Calculated properties

Q: What does DFT-PBEsol give for hexagonal LaTl2 (P63/mmc)?
A: The unit-cell volume (6 atoms) is 171.2 Å³.

Task: estimate the r2SCAN+rVV10 result for monoclinic YLuH4S4Cl2 (Pm).
Answer: unit-cell volume 214.5 Å³, number of formula units Z 1 and volume per atom 17.88 Å³

Task: estimate the DFT-PBEsol result for cubic Mg4SnGeO8 (F-43m).
Answer: unit-cell volume (56 atoms) 600.7 Å³ and volume per atom 10.73 Å³

Task: estimate the r2SCAN+rVV10 result for monoclinic Ba6Sb2AsBr3 (C2/m).
Answer: unit-cell volume (24 atoms) 971.3 Å³ and volume per atom 40.47 Å³

Task: estimate the DFT-r2SCAN result for cubic LiMgRhH6 (F-43m).
Answer: unit-cell volume 284.4 Å³ and number of formula units Z 4

Q: What does DFT-r2SCAN give for orthorhombic SnSiO4 (Cmmm)?
A: The unit-cell volume is 118.4 Å³ and the number of atoms in the cell is 12.

Q: What does N12 give for monoclinic Au2GaTe3 (Cc)?
A: The unit-cell volume is 714.5 Å³ and the number of formula units Z is 4.

Q: What does MACE-MPA-0 (machine-learned potential) give for monoclinic Pd4SiGe3 (Pm)?
A: The unit-cell volume is 127.9 Å³ and the number of formula units Z is 1.

Task: estimate the r2SCAN+rVV10 result for Ag2MoBr6 (R-3).
Answer: unit-cell volume (hexagonal axes, 27 atoms) 727.9 Å³ and volume per atom 26.96 Å³

Task: estimate the DFT-r2SCAN result for monoclinic PuNi4 (C2/m).
Answer: unit-cell volume (30 atoms) 406.5 Å³

Q: What does DFT-PBEsol give for orthorhombic KVOS (Pmm2)?
A: The unit-cell volume (Z = 1) is 82.42 Å³.

Task: estimate the DFT-PBEsol result for monoclinic Pb2ZrHfSe6 (Cm).
Answer: unit-cell volume 622.3 Å³ and number of atoms in the cell 20

Task: estimate the DFT-PBE result for orthorhombic TiC2O6 (C222).
Answer: unit-cell volume 210.5 Å³, number of atoms in the cell 18 and volume per atom 11.70 Å³

Q: What does HISS+SOC give for tetragonal Ca4Cd4SiGe3 (I4mm)?
A: The unit-cell volume is 569.8 Å³ and the number of formula units Z is 2.

Task: estimate the r2SCAN+rVV10 result for tetragonal MgAu2O4 (I41/a).
Answer: unit-cell volume (28 atoms) 439.3 Å³ and volume per atom 15.69 Å³

Task: estimate the r2SCAN+rVV10 result for monoclinic KCuCO3 (P21/m).
Answer: unit-cell volume (Z = 2) 160.6 Å³ and volume per atom 13.38 Å³